Computed values

tetragonal TaAl4 (space group #87) by DFT-r2SCAN -> unscreened plasma energy of free electrons 4.23 eV, least unscreened plasma energy over polarisations 3.33 eV, lowest plasmon 17.73 eV, sunlight absorbed by an opaque piece 45 %, daylight through a 10 nm film 13 %, width of hyperbolic range 0.00 eV
P63/mmc Zr(0001) on F-43m YPtSb(100) by r²SCAN+rVV10 -> shortest distance across 2.56 Å, interface dipole 0.54 eV
Pnma NaMgF3(101) on Ia-3 Lu2O3(100) by r²SCAN+rVV10 -> work of separation 1.36 J/m², shortest distance across 2.00 Å, interface dipole 0.24 eV
rhombohedral MgPt3Al4 (space group #166) by DFT-r2SCAN -> density 8.84 g/cm³, energy above competing phases 61 meV/atom, cohesive energy 5.10 eV/atom, states at Fermi level 0.32 per eV per atom
Ra(100)/Sr3As4(110) interface by r²SCAN+rVV10 (remark: this method failed a lab check: work of separation) -> work of separation 1.06 J/m²
InGaPSb (space group P-4m2) by DFT-PBEsol -> bulk modulus 58 GPa
cubic Fr2AgCmCl6 (space group #225) by r²SCAN+rVV10 -> energy above hull 0.0 meV/atom, density 5.38 g/cm³, net moment 7 μB per formula unit, formation energy with spin-orbit coupling -2.141 eV/atom
tetragonal HfCuGe (space group #139) by DFT-r2SCAN -> plasma energy 4.4 eV, root mean square Fermi speed 0.70 ×10⁶ m/s, states of both spins at Fermi level 0.24 per eV per atom, electron phonon coupling lambda 0.18, transport electron phonon coupling 0.20, phonon energy below which half of the transport coupling lies 15 meV
orthorhombic SrBiCuS3 (space group #62) by DFT-r2SCAN -> field gradient Vzz (Sr) 2.01 ×10²¹ V/m², field gradient's asymmetry (Sr) 0.21, quadrupole coupling size (Sr) 14.8 MHz, highest NQR line (Sr) 2.46 MHz, field gradient Vzz (Bi) -28.0 ×10²¹ V/m², field gradient's asymmetry (Bi) 0.20
tetragonal Fe4Al(310) surface (space group #87) by DFT-r2SCAN -> surface energy 2.18 J/m²
orthorhombic RuAu3 (space group #65) by BEEF-vdW (remark: without LO-TO splitting) -> top optical phonon 156 cm⁻¹
monoclinic Nb2SeS2 (space group #5) by r²SCAN+rVV10 -> energy of formation -1.25 eV per atom
triclinic La4Zr3O12 (space group #1), oxygen-site nitrogen (NO), 1a position with (x, y, z) = (0.66, 0.49, 0.18) by r²SCAN with HSE06 band edges -> zero phonon line (electron capture at charge 0) 3.52 eV, relaxation energy (electron capture at charge 0) 1.27 eV, mean phonon energy (electron capture at charge 0) 51 meV, lower bound on the Huang Rhys factor (electron capture at charge 0) 25.1, emission peak if radiative (electron capture at charge 0) 2.25 eV
tetragonal Y2SnSe (space group #141) by DFT-HSE06 -> theoretical band gap 0.00 eV
orthorhombic Mg2InPN4 (space group #31), hydrogen interstitial (H_i) by DFT-HSE06 -> transition level above valence band (+1/-1) 2.75 eV, transition level below conduction band (+1/-1) 0.46 eV
rock-salt hafnium(III) nitride (space group #225) by DFT-r2SCAN -> states at the Fermi level per eV per atom of its element (Hf 5d) 0.46, states at the Fermi level per eV per atom of its element (N 2p) 0.10
FeNb4V3Se20 (space group Pm) by r²SCAN+rVV10 -> mean Bader basin volume (Fe) 10.9 Å³, mean Bader basin volume (Nb) 12.8 Å³, mean Bader basin volume (V) 10.1 Å³, mean Bader basin volume (Se) 25.7 Å³
tetragonal Tb2Ti2O5S2 (space group #139), at a temperature of 300 K by DFT-r2SCAN -> lattice thermal conductivity within one 100 nm grain (a) 6.1 W/(m K), lattice thermal conductivity within one 100 nm grain (b) 6.1 W/(m K), lattice thermal conductivity within one 100 nm grain (c) 1.6 W/(m K)
monoclinic AgZnGaS3 (space group #8), zinc-on-silver antisite defect (ZnAg), growth conditions most conducive to defect formation by r²SCAN with HSE06 band edges -> formation energy with Fermi level at valence band top (charge +1) -0.56 eV, formation energy with Fermi level at valence band top (charge 0) 1.33 eV, formation energy with Fermi level at valence band top (charge -1) 4.02 eV
orthorhombic BaAgZn2Ga (space group #44), at 3 GPa by DFT-HSE06 -> volume 22.0 Å³ per atom
film of Cu(001) on rock salt-structured CaO(001) by r²SCAN+rVV10 (remark: this method failed a lab check: a work of adhesion's change between two substrates) -> work of separation 0.83 J/m², work of adhesion (at most twice the metal's surface energy) 0.83 J/m², contact angle 126 degrees
Te2SO7 (space group Pmn21) by r²SCAN+rVV10 and r²SCAN (remark: signs depend on the cell's orientation) -> piezoelectric stress coefficient (e15) -0.70 C/m², piezoelectric stress coefficient (e24) 0.45 C/m², piezoelectric stress coefficient (e31) 0.44 C/m², piezoelectric stress coefficient (e32) 0.78 C/m², piezoelectric stress coefficient (e33) 1.36 C/m²
monoclinic Sr2Ca3Rh2 (space group #12) by DFT-r2SCAN -> mean Bader charge (Sr) 1.10 e, mean Bader charge (Ca) 1.01 e, mean Bader charge (Rh) -2.62 e
orthorhombic ScIrAl2(001) surface (space group #63), 7.0 Å thin film by r²SCAN+SOC -> surface energy 1.71 J/m²